Calculations on tetragonal MoSnW (I4/mmm) with r2SCAN yield a partial DOS of W 5d states at EF per eV and W atom of 0.18, a partial DOS of Mo 4d states at EF per eV and Mo atom of 0.44, a partial DOS of Sn 5s states at EF per eV and Sn atom of 0.024 and a partial DOS of Sn 5p states at EF per eV and Sn atom of 0.048.